According to GFN1-xTB (tight binding), rock-salt VN has a volume of the unit cell (8 atoms) of 66.64 Å³.
At the r²SCAN level, W3Co2Al (P4/mmm) shows a unit-cell volume of 163.4 Å³ and a number of atoms in the cell of 12.
At the HSE06+D3(BJ) level, Sn2NbTe2 (tin niobium telluride) (I4/mmm) shows a cell volume of 229.5 Å³ and a number of atoms in the cell of 10.
At the r²SCAN+rVV10 level, K3Cu3Nb2Se8 (potassium copper niobium selenide) (C2/c) shows a volume of the conventional unit cell of 1716 Å³, a number of atoms in the cell of 64 and a volume per atom of 26.81 Å³.
At the GGA-PBE level, SnSe (Cmcm) shows a cell volume (8 atoms) of 222.0 Å³.
At the r²SCAN level, MgZn2Cd2Te5 (P1) shows a unit cell volume of 321.3 Å³ and a number of atoms in the cell of 10.
According to r²SCAN+rVV10, GeAsSe (P-3m1) has a volume of the unit cell (Z = 2) of 136.8 Å³.
At the r²SCAN level, Na13Nb4O17 (sodium niobium oxide) (P-1) shows a unit-cell volume of 409.7 Å³, a number of atoms in the cell of 34 and a volume per atom of 12.05 Å³.
According to r²SCAN+rVV10, Pd3Nb2S8 (palladium niobium sulfide) (P-3m1) has a volume of the conventional unit cell (Z = 1) of 310.5 Å³.
According to HSE, the Ta-Cu-Pd-Al compound Ta2CuPdAl2 (C2/m) has a volume of the unit cell (12 atoms) of 179.6 Å³.
At the r²SCAN+rVV10 level, Ti2CN (R-3m) shows a cell volume (hexagonal axes) of 116.9 Å³ and a number of formula units Z of 3.
According to r²SCAN, KSc2PaS4 (potassium scandium protactinium sulfide) (R-3m) has a conventional cell volume (hexagonal axes, Z = 3) of 502.6 Å³ and a volume per atom of 20.94 Å³.